Computed values

AlN (space group Fm-3m), Ti on Al's site / r²SCAN with HSE06 band edges / zero-phonon line for electron capture in charge state +1 3.20 eV / relaxation energy E_rel (electron capture, initial charge +1) 0.72 eV / average vibrational quantum for electron capture by a centre of charge +1 100 meV / lower limit of the Huang-Rhys parameter for electron capture at q = +1 7.2 / classical electron capture barrier ΔE_b (initial charge +1) 2.12 eV / PL band maximum ħω_max for radiative capture of a CBM electron in charge state +1 2.48 eV